DFT results

We ran r2SCAN+rVV10 on tetragonal Na<sub>2</sub>KBN<sub>2</sub> (I4/mmm) and found that its conventional cell volume is 179.4 Å³, its number of atoms in the cell is 12 and its volume per atom is 14.95 Å³.
When Mg2Ni (I4/mcm) is calculated with TPSS, the unit-cell volume is 203.3 Å³ and the number of formula units Z is 4.
When trigonal YGd<sub>2</sub>O<sub>3</sub>BrF<sub>2</sub> (P-3m1) is calculated with r2SCAN+rVV10, the cell volume V (Z = 2) is 291.2 Å³.
When monoclinic SnBaSb<sub>2</sub>S<sub>6</sub> (C2/c) is calculated with r2SCAN, the volume of the unit cell is 1130 Å³ and the number of atoms in the cell is 40.
When Ni<sub>2</sub>SiO<sub>4</sub> spinel is calculated with MACE-MPA-0 (machine-learned potential), the cell volume V is 539.4 Å³ and the number of atoms in the cell is 56.
We ran r2SCAN on tetragonal KAlC<sub>2</sub>N<sub>4</sub> (P-4n2) and found that its unit-cell volume is 287.0 Å³, its number of atoms in the cell is 16 and its volume per atom is 17.94 Å³.
When monoclinic PbSbO<sub>2</sub>I (P2<sub>1</sub>/m) is calculated with HSE06, the volume of the unit cell (Z = 2) is 249.9 Å³.
We ran PW91 on InScSe3 (P63/mmc) and found that its volume of the conventional unit cell is 274.1 Å³ and its number of formula units Z is 2.
When 4H-ZnSe is calculated with MACE-MPA-0 (machine-learned potential), the unit cell volume is 190.2 Å³ and the number of atoms in the cell is 8.
When tetragonal FeSi (I-4m2) is calculated with r2SCAN, the unit-cell volume (Z = 2) is 52.80 Å³.
When orthorhombic PdMg<sub>2</sub>O<sub>4</sub> (Imma) is calculated with r2SCAN+rVV10, the volume of the conventional unit cell is 302.7 Å³ and the number of formula units Z is 4.
When orthorhombic TiHfPbSrO<sub>6</sub> (Pmmm) is calculated with r2SCAN+rVV10, the unit cell volume is 129.3 Å³ and the number of atoms in the cell is 10.